Co2Ni5Pt4 (C2/m, monoclinic) / r2SCAN / energy above hull: 99 meV/atom / cohesive energy: 5.06 eV/atom / states at Fermi level: 0.90 per eV per atom / unenhanced Sommerfeld coefficient: 23.3 mJ/(mol K²) / density: 14.09 g/cm³ / formation energy with spin-orbit coupling: -0.015 eV/atom
Ba2InPt3Sn4 (P-4m2, tetragonal) / r2SCAN / energy above hull: 27 meV/atom / cohesive energy: 4.43 eV/atom / states at Fermi level: 0.40 per eV per atom / unenhanced Sommerfeld coefficient: 9.5 mJ/(mol K²) / density: 9.52 g/cm³ / formation energy with spin-orbit coupling: -0.754 eV/atom
AsDyS (Pnma, orthorhombic) / r2SCAN / energy above hull: 0.0 meV/atom / states at Fermi level: 0.006 per eV per atom / unenhanced Sommerfeld coefficient: 0.042 mJ/(mol K²) / density: 7.22 g/cm³
In2Ti3Zn (P4/mmm, tetragonal) / r2SCAN / energy above hull: 19 meV/atom / cohesive energy: 3.64 eV/atom / states at Fermi level: 0.45 per eV per atom / unenhanced Sommerfeld coefficient: 6.42 mJ/(mol K²) / density: 6.78 g/cm³